First-principles data

Formula	Symmetry	Case	Theory	Remark	Result
C12H11Cl2HgNO3	P-1	-	r2SCAN+rVV10	-	V_zz at the N nucleus -6.76 ×10²¹ V/m²; size of the N NMR quadrupolar coupling C_Q 3.34 MHz; highest pure quadrupole resonance frequency of nitrogen 2.58 MHz
gurimite (Ba3V2O8)	-	-	r2SCAN+rVV10	-	self-trapped electron level depth 1.67 eV; self-trapping energy of the electron polaron 0.68 eV; E_CBM − E_level for an electron self-trapped on vanadium 1.67 eV
OsOCl2	Immm, orthorhombic	-	r2SCAN+rVV10 shifted to the HSE06 gap	-	ε_inf 14.4; Δn(λ → ∞) 3.602; birefringence at a wavelength of 589 nm 4.348; threshold energy for direct absorption of 1 per micrometer 1.89 eV; calculated blueshift of the absorption onset from the bandgap 0.05 eV
Sr2CoTeSe5	P1, triclinic	-	r2SCAN	-	mass per unit volume 4.98 g cm⁻³; formation energy with respect to competing phases 64 meV atom⁻¹; E_coh 3.69 eV/atom; total density of states (TDOS) at E_F 0.16 per eV per atom
Nb3TeCl7	P-3m1	holes	HSE06 with spin–orbit coupling	The holes are so heavy that they may hop rather than move in bands, which the calculation assumes	Seebeck coefficient S at T = 900 K and doping concentration 1e+18 cm⁻³ 729 uV/K; Seebeck coefficient S at T = 900 K and doping concentration 1e+19 cm⁻³ 572 uV/K; Seebeck coefficient S at T = 900 K and doping concentration 1e+20 cm⁻³ 374 uV/K; Seebeck coefficient S at T = 900 K and doping concentration 1e+21 cm⁻³ 173 uV/K
Cs2MnCl4F2	I4/mmm, tetragonal	-	r2SCAN+U+rVV10 shifted to the HSE06 gap	-	long-wavelength refractive index 1.84; ε_inf 3.37; n(589 nm) 1.98; Δn(λ → ∞) 0.231; birefringence at a wavelength of 589 nm 0.401; threshold energy for direct absorption of 1 per micrometer 2.32 eV
Ti5B6	Cmmm, orthorhombic	-	PBEsol	-	DOS within ~0.4 eV of E_F 0.482 states/eV per atom
TbPdSb	P6_3/mmc, hexagonal	-	r2SCAN	-	g(E_F) 0.30 per eV per atom